Simulation summary

KIrH4 [P4/mmm, no. 123]
functional: DFT-r2SCAN
formation energy from the elements: -0.17 eV per atom

TiW2B4C [P63/mmc, no. 194]
functional: DFT-r2SCAN
formation energy from the elements: -0.52 eV per atom

ZrMn4Al8 [I4/mmm, no. 139]
functional: DFT-r2SCAN
formation energy from the elements: -0.34 eV per atom

HfHO [P4/nmm]
functional: DFT-r2SCAN
formation energy from the elements: -1.80 eV per atom

LaAcCl4F2 [P-6m2, no. 187]
functional: r2SCAN+rVV10
formation energy from the elements: -3.42 eV per atom

NaGe2H2(OH) [P-3m1, no. 164]
functional: r2SCAN+rVV10
formation energy from the elements: -0.54 eV per atom

FePSe [P21/c]
functional: DFT-r2SCAN
formation energy from the elements: -0.27 eV per atom

BaAg2SiSe4 [I-42m, no. 121]
functional: DFT-r2SCAN
formation energy from the elements: -0.93 eV per atom

KCd4P3 [P4/mmm]
functional: DFT-r2SCAN
formation energy from the elements: -0.26 eV per atom

LiAgI2 [P-4m2]
functional: r2SCAN+rVV10
formation energy from the elements: -0.80 eV per atom

LiAlSeS [Cc, no. 9]
functional: DFT-HSE06
formation energy from the elements: -1.33 eV per atom

TaTiC2 [R-3m]
functional: DFT (LDA)
formation energy from the elements: -0.87 eV per atom